With r²SCAN, we obtain for a neutral In vacancy (next to 6 Pd) in PdIn [C2/m] (30-atom cell, In-rich) an energy of formation of 1.5 eV.
Calculations on a neutral Zn vacancy (V_Zn) in Ag4Zn3 [Cmmm] (28-atom supercell, Zn-rich conditions) with PET-MAD-S 1.6 (machine-learned potential) yield an energy of formation of 0.7 eV.
With r²SCAN, we obtain for a neutral Ir vacancy (V_Ir) in Mg2TiIr5B2 [P4/mbm] (Ir-rich chemical potentials, position 8j, (x, y, z) = (0.07, 0.22, 0.5)) an energy of formation of 2.5 eV.
With optPBE-vdW, we obtain for a neutral Ir vacancy (V_Ir) in CaYIr2Ga [C2] (35-atom cell, chemical potentials of the pure elements) (remark: doubtful: it includes the strain energy of another functional's geometry) an energy of formation of 1.8 eV.
Calculations on a neutral As vacancy (V_As) (site 2 of 3) in Ga4AlN2As3 [R3m] (30-atom cell, chemical potentials of the pure elements) with HSE06 (remark: doubtful: it includes the strain energy of another functional's geometry) yield an energy of formation of 2.0 eV.
Calculations on a neutral Y vacancy (V_Y) in BaYCuS3 [Cmcm] (Y-rich conditions) with r²SCAN yield an energy of formation of 8.3 eV.
With HSE06, we obtain for neutral antisite Ga on the Zr sublattice (Ga_Zr) (15-fold site) in Zr3GaO [Cmcm] (30-atom cell, chemical potentials of the pure elements) (remark: doubtful: it includes the strain energy of another functional's geometry) an energy of formation of 1.3 eV.
With PBEsol, we obtain for neutral antisite Ga on the B sublattice (Ga_B) in GaBSb2 [R3m] (28-atom cell, chemical potentials of the pure elements) an energy of formation of -1.6 eV.
With r2SCAN+SOC, we obtain for neutral antisite S on the Nb sublattice (S_Nb) (site 1 of 2) in Nb6InS8 [P3] (30-atom cell, chemical potentials of the pure elements) (remark: doubtful: it includes the strain energy of another functional's geometry) an energy of formation of 3.5 eV.
With PBEsol, we obtain for a neutral O vacancy (V_O) in Cs2TeO2F4 [C2/m] (36-atom cell, chemical potentials of the pure elements) an energy of formation of 0.6 eV.
Calculations on a neutral Pd vacancy in Sr3Pd6Bi2Sb [P-3m1] (36-atom cell, from the pure elements) with HSE06 (remark: doubtful: it includes the strain energy of another functional's geometry) yield an energy of formation of 1.1 eV.
With r²SCAN, we obtain for neutral antisite vanadium on the Co sublattice in CoVS3 [P21/m] (30-atom cell, chemical potentials of the pure elements) (remark: doubtful: it includes the strain energy of another functional's geometry) an energy of formation of -1.6 eV.
With OFR2, we obtain for a neutral W self-interstitial (W_i) in Ta3WC3 [R3m] (28-atom cell, chemical potentials of the pure elements) (remark: doubtful: it includes the strain energy of another functional's geometry) an energy of formation of 9.3 eV.
Calculations on a neutral As-on-S antisite (next to 1 S) in a sheet of AsS2 (30-atom cell, S-rich) with vdW-DF-C09 (remark: doubtful: it includes the strain energy of another functional's geometry) yield an energy of formation of 1.3 eV.
Calculations on neutral antisite Ti on the Ca sublattice (Ti_Ca) in CaPbTi2O6 [Amm2] (40-atom cell, chemical potentials of the pure elements) with PBEsol yield an energy of formation of 2.7 eV.
With r2SCAN+SOC, we obtain for neutral antisite Cu on the Pt sublattice (Cu_Pt) in Pt2Cu3Zn3 [Pmmm] (32-atom cell, chemical potentials of the pure elements) (remark: doubtful: it includes the strain energy of another functional's geometry) an energy of formation of 1.3 eV.
Calculations on a neutral interstitial H atom (H_i) in Sc3Zn2Ga [P4/mmm] (24-atom cell, chemical potentials of the pure elements) with LDA (remark: doubtful: it includes the strain energy of another functional's geometry) yield an energy of formation of -0.6 eV.
With HSE06, we obtain for a neutral Ni vacancy (V_Ni) (next to 1 Pt and 7 Si) in PtNi3Si5 [P3m1] (36-atom cell, chemical potentials of the pure elements) (remark: doubtful: it includes the strain energy of another functional's geometry) an energy of formation of 2.1 eV.
Calculations on a neutral Ba self-interstitial (Ba_i) in Ba2AgZn3Sn4 [P-4m2] (30-atom cell, chemical potentials of the pure elements) with HSE06 (remark: doubtful: it includes the strain energy of another functional's geometry) yield an energy of formation of 3.5 eV.
Calculations on a neutral La vacancy (V_La) (next to 2 Ge, 1 P and 3 Te) in La6GeP2Te3 [P-1] (36-atom cell, chemical potentials of the pure elements) with PBEsol yield an energy of formation of 4.3 eV.
With MACE-MPA-0 (machine-learned potential), we obtain for neutral antisite Zn on the Ni sublattice (Zn_Ni) in ScNi2Zn [P4/mmm] (32-atom cell, chemical potentials of the pure elements) an energy of formation of 0.6 eV.
With PBEsol, we obtain for a neutral Ta vacancy (V_Ta) (14-fold site) in Ta3W4 [I4/mmm] (35-atom supercell, Ta-rich conditions) an energy of formation of 4.4 eV.
With PBEsol, we obtain for a neutral Co self-interstitial (Co_i) in MgCo [Fd-3m] (24-atom supercell, Mg-rich conditions) an energy of formation of 1.8 eV.
Calculations on a neutral vanadium vacancy (Vac_V) in vanadium(II) phosphate [Cmce] (V-rich conditions) with r2SCAN+U yield an energy of formation of 1.6 eV.
Calculations on a neutral O vacancy (V_O) in strontium aluminate [P21] (Wyckoff position 2a at (0.34, 0.5, 0.33), O-rich limit) with r²SCAN yield an energy of formation of 6.5 eV.
Calculations on a neutral Ca vacancy (V_Ca) in Ca4Ta2O9 [P-3c1] (Wyckoff position 4d (1/3, 2/3, 0.02), Ca-rich conditions) with r²SCAN yield an energy of formation of 9.7 eV.
Calculations on a neutral Sb self-interstitial (Sb_i) in InGa6Sb7 [P1] (28-atom cell, chemical potentials of the pure elements) with LDA (remark: doubtful: it includes the strain energy of another functional's geometry) yield an energy of formation of 2.5 eV.
With PET-OMAD-S (machine-learned potential), we obtain for a neutral Sn self-interstitial (Sn_i) in SnMoTe4 [P-6m2] (24-atom cell, chemical potentials of the pure elements) (remark: doubtful: it includes the strain energy of another functional's geometry) an energy of formation of -0.2 eV.
With r²SCAN, we obtain for a neutral N vacancy in cubic Hf3N4 [I-43d] (N-rich) an energy of formation of 3.2 eV.
With LDA, we obtain for neutral antisite Pd on the Ti sublattice (Pd_Ti) in Ti2PdSi2 [P4/mbm] (30-atom cell, chemical potentials of the pure elements) (remark: doubtful: it includes the strain energy of another functional's geometry) an energy of formation of 1.2 eV.
Calculations on a neutral N self-interstitial (N_i) in Hf2ZrCr2N5 [R-3m] (40-atom cell, chemical potentials of the pure elements) with PBEsol yield an energy of formation of 1.4 eV.
With r²SCAN, we obtain for a neutral Mg vacancy (V_Mg) in Heusler MgNi2In (Mg-rich conditions) (remark: ends as Ni on Mg's site beside a vacancy of Ni) an energy of formation of 1.0 eV.